Calculated properties

tetragonal PdV<sub>4</sub>S<sub>8</sub> (space group #119); r2SCAN; cell volume V (Z = 2): 459.4 Å³
rhombohedral NaBrF<sub>2</sub> (space group #166); SCAN+rVV10; cell volume V (hexagonal axes): 208.0 Å³; number of atoms in the cell: 12; volume per atom: 17.33 Å³
monoclinic SnMgO<sub>2</sub> (space group #11); PBE+D3(BJ); cell volume V (Z = 2): 126.2 Å³; volume per atom: 15.78 Å³
tetragonal V<sub>6</sub>Ga<sub>2</sub>C (space group #139); PBEsol; cell volume V: 226.9 Å³; number of atoms in the cell: 18
monoclinic La<sub>5</sub>YAs<sub>6</sub> (space group #12); SevenNet-0 (machine-learned potential); cell volume V: 687.9 Å³; number of formula units Z: 2
hexagonal Pt<sub>2</sub>B (space group #194); r2SCAN; cell volume V: 76.68 Å³; number of formula units Z: 2
orthorhombic TeI<sub>3</sub>Br (space group #31); r2SCAN+rVV10; cell volume V: 412.7 Å³; number of formula units Z: 2
orthorhombic Y<sub>2</sub>NpN<sub>4</sub> (space group #55); r2SCAN; cell volume V (14 atoms): 196.1 Å³; volume per atom: 14.01 Å³
tetragonal ZrAu<sub>3</sub> (space group #139); r2SCAN; cell volume V (Z = 2): 146.7 Å³
triclinic MnCr<sub>2</sub>S<sub>4</sub> (space group #2); SevenNet-0 (machine-learned potential) (remark: doubtful); cell volume V: 124.7 Å³; number of formula units Z: 1; volume per atom: 17.81 Å³
monoclinic Hg<sub>3</sub>BiClI<sub>2</sub> (space group #6); AM05; cell volume V (Z = 1): 241.3 Å³
Cs2LiIrO6 (space group Fm-3m); r2SCAN; cell volume V: 615.9 Å³; number of formula units Z: 4
cubic Hf<sub>2</sub>CrIr (space group #225); r2SCAN; cell volume V: 269.8 Å³; number of atoms in the cell: 16; volume per atom: 16.86 Å³
TaVIr2 (space group P4/mmm); PBE; cell volume V (4 atoms): 59.95 Å³
triclinic Zn<sub>3</sub>MoO<sub>6</sub> (space group #1); r2SCAN; cell volume V (Z = 8): 934.4 Å³
AgHg2BSe4 (space group I-4); PBEsol; cell volume V (16 atoms): 377.1 Å³; volume per atom: 23.57 Å³